Simulation summary

[r2SCAN+rVV10] C₁₂H₁₄BiBr₅N₂ (space group P2₁/c): valence-band separation Ev1 − Ev2 = 0.00 eV
[r²SCAN] Pr₂Pd₂O₅ (space group P4₂/m): valence-band separation Ev1 − Ev2 = 0.00 eV
[r2SCAN+rVV10] TlLaSiSe₄ (space group P2₁): valence-band separation Ev1 − Ev2 = 0.02 eV
[r²SCAN] BaFeCd₂H₈ (space group P3̄m1): valence-band separation Ev1 − Ev2 = 0.00 eV
[r²SCAN] Na₂ThTeO₆ (space group R3̄): valence-band separation Ev1 − Ev2 = 0.11 eV
[r2SCAN+rVV10] SrGeSe₂ (space group Pmc2₁): valence-band separation Ev1 − Ev2 = 0.00 eV
[r²SCAN] luzonite-type In₀.₂₅Ga₀.₇₅N: valence-band separation Ev1 − Ev2 = 0.00 eV
[r2SCAN+rVV10] Cs2PdAs2 (space group Cmcm): valence-band separation Ev1 − Ev2 = 0.00 eV
[r²SCAN] YGeS₃ (space group P2₁/c): valence-band separation Ev1 − Ev2 = 0.21 eV
[r2SCAN+rVV10] Cs2N2Te (space group R-3m): valence-band separation Ev1 − Ev2 = 0.00 eV
[r2SCAN+rVV10] Sr2CaIn2As4 (space group C2/m): valence-band separation Ev1 − Ev2 = 0.66 eV
[r²SCAN] Ba₂Al₆O₁₁ (space group Pnnm): valence-band separation Ev1 − Ev2 = 0.00 eV
[r2SCAN+rVV10] Tl₂Ag₂GeTe₄ (space group Fmm2): valence-band separation Ev1 − Ev2 = 0.25 eV
[r²SCAN] BaPtH₆ (space group R3̄m): valence-band separation Ev1 − Ev2 = 0.00 eV
[r²SCAN] NaLa₂PaN₄ (space group Fmm2): valence-band separation Ev1 − Ev2 = 0.04 eV
[r2SCAN+rVV10] CsRb₂HTe (space group P4/mmm): valence-band separation Ev1 − Ev2 = 0.00 eV